Calculated properties

PET-OMat-S (machine-learned potential) run on Ba2SeS (space group P4/mmm) finished: cell volume V = 142.2 Å³, number of formula units Z = 1
hybrid DFT (HSE06) run on Cu2MgGeSe4 (space group I-4) finished: unit cell volume = 365.7 Å³, number of formula units Z = 2
HSE06+D3 run on Zr3S2Se4 (space group R3) finished: volume of the conventional unit cell (hexagonal axes, Z = 3) = 676.8 Å³
PW91 run on tetragonal zirconium(II) hydride finished: unit-cell volume (Z = 2) = 55.32 Å³, volume per atom = 9.220 Å³
r²SCAN+rVV10 run on Nb3TeI4Cl3 (space group P3m1) finished: unit cell volume = 323.0 Å³, number of atoms in the cell = 11, volume per atom = 29.36 Å³
DFT (PBEsol) run on Mg2NaCsP2 (space group P4mm) finished: unit cell volume = 158.3 Å³, number of formula units Z = 1
HSE06+D3 run on BiSb7S12 (space group Pm) finished: unit cell volume (20 atoms) = 493.4 Å³
DFT (PBEsol) run on Au4Al3 (space group I4/mmm) finished: unit cell volume (14 atoms) = 227.0 Å³, volume per atom = 16.22 Å³
DFT (r2SCAN) run on PdMg3 (space group P6_3/mmc) finished: unit-cell volume (Z = 2) = 155.2 Å³
DFT (r2SCAN) run on ZrHfSi2O8 (space group P-42m) finished: unit-cell volume (12 atoms) = 122.4 Å³, volume per atom = 10.20 Å³
rev-vdW-DF2 run on perovskite caesium calcium chloride finished: volume of the unit cell = 155.2 Å³, number of atoms in the cell = 5
PET-MAD-S 1.6 (machine-learned potential) run on AlScCdSe2Te2 (space group C2) finished: volume of the conventional unit cell (14 atoms) = 438.1 Å³
MACE-MPA-0 (machine-learned potential) run on Mn6Fe3GeSi2 (space group P-3m1) finished: cell volume V = 137.5 Å³, number of atoms in the cell = 12
PET-OMAD-S (machine-learned potential) run on Hf3GeO8 (space group I-42m) finished: unit cell volume (24 atoms) = 255.4 Å³
DFT (PBE) run on rock-salt scandium monoarsenide finished: unit cell volume = 165.4 Å³, number of atoms in the cell = 8
r²SCAN+rVV10 run on LiHgBS3 (space group P-6c2) finished: unit cell volume (12 atoms) = 233.4 Å³, volume per atom = 19.45 Å³
DFT (r2SCAN) run on Al2Ti5CN2 (space group R-3m) finished: volume of the conventional unit cell (hexagonal axes, 30 atoms) = 379.2 Å³, volume per atom = 12.64 Å³
DFT (PBE) run on gallium(II) selenide (GaSe) (space group P6_3/mmc) finished: cell volume V = 85.68 Å³, number of formula units Z = 2, volume per atom = 21.42 Å³
DFT (PBE) run on IrMo (space group R-3m) finished: cell volume V (hexagonal axes, 6 atoms) = 90.35 Å³
r²SCAN+rVV10 run on GeSCl (space group Cm) finished: unit cell volume = 317.4 Å³, number of formula units Z = 4
DFT (r2SCAN) run on AlIn2Pt8 (space group P4/mmm) finished: unit cell volume = 178.5 Å³, number of atoms in the cell = 11, volume per atom = 16.23 Å³
DFT (r2SCAN) run on VTiS3 (space group P2_1/m) finished: unit cell volume (Z = 2) = 175.6 Å³
r²SCAN+rVV10 run on NiBaC2 (space group P4/nmm) finished: volume of the unit cell = 165.5 Å³, number of formula units Z = 2
r²SCAN+rVV10 run on AuHg2KCl8 (space group P-1) finished: unit-cell volume = 335.4 Å³, number of atoms in the cell = 12, volume per atom = 27.95 Å³
r²SCAN+U run on SrCrF4 (space group I4/mcm) finished: cell volume = 351.8 Å³, number of formula units Z = 4, volume per atom = 14.66 Å³
DFT (r2SCAN) run on CoV (space group P2_1/m) finished: unit cell volume (Z = 2) = 45.92 Å³, volume per atom = 11.48 Å³
DFT (PBEsol) run on LiCd2GaSe4 (space group I-4) finished: conventional cell volume (Z = 2) = 406.2 Å³
BEEF-vdW run on IrTaTi2 (space group P4/mmm) finished: conventional cell volume = 64.96 Å³, number of formula units Z = 1, volume per atom = 16.24 Å³
DFT (r2SCAN) run on AlGaNAs (space group Pmm2) finished: unit cell volume (Z = 1) = 64.24 Å³, volume per atom = 16.06 Å³
DFT (PBEsol) run on Hf3ScN4 (space group Pm-3m) finished: cell volume V (Z = 1) = 89.95 Å³
r²SCAN+D3(BJ) run on dihydrogen monoxide (H2O) (space group P4_2nm) finished: volume of the unit cell (Z = 2) = 35.42 Å³
r²SCAN+U run on dioptase (CuSiO3·H2O) finished: conventional cell volume (hexagonal axes) = 1428 Å³, number of atoms in the cell = 144